LDA predicts that zinc-blende AlP [F-43m] has a cell volume (Z = 4) of 161.2 Å³.

MACE-MPA-0 (machine-learned potential) gives Cu7Pt5 [#65] a cell volume (24 atoms) of 328.6 Å³ and a volume per atom of 13.69 Å³.

PBEsol gives AuSb [#166] a cell volume (hexagonal axes) of 275.5 Å³ and a number of atoms in the cell of 12.

r2SCAN+U+rVV10 predicts that Cu2FeCl6 [P-1] has a cell volume (Z = 2) of 434.0 Å³.

PBE predicts that MoRu5 [#164] has a cell volume of 169.5 Å³ and a number of atoms in the cell of 12.

r2SCAN gives As2NpY [#123] a cell volume of 102.2 Å³ and a number of atoms in the cell of 4.

r2SCAN predicts that Mg7Tl2 [#162] has a cell volume of 209.3 Å³ and a number of atoms in the cell of 9.

PET-OMAD-S (machine-learned potential) gives Ruddlesden-Popper strontium orthotitanate a cell volume of 187.1 Å³, a number of formula units Z of 2 and a volume per atom of 13.37 Å³.

SCAN predicts that Mo4ScTi [#216] has a cell volume of 415.1 Å³ and a number of atoms in the cell of 24.

r2SCAN predicts that InTe (indium monotelluride) [#225] has a cell volume of 241.7 Å³ and a number of atoms in the cell of 8.

HSE06 gives CoMo5W2 [#47] a cell volume of 120.9 Å³ and a number of formula units Z of 1.

r2SCAN gives Ba4CaZn [#123] a cell volume (Z = 1) of 305.1 Å³.